First-principles data

HSE06 hybrid DFT predicts that Hg8Cd7PdO16 (P21/c) has a magnetization M of 0.00 μB/atom.
r2SCAN meta-GGA gives YSe3O9 (#9) a magnetization M of 0.08 μB/atom.
DFT (PBEsol) gives NiCoZrSi2 (#119) a magnetization M of 0.11 μB/atom.
r2SCAN+rVV10 predicts that Na3Ca2NpSe6 (C2/m) has a magnetization M of 0.00 μB/atom.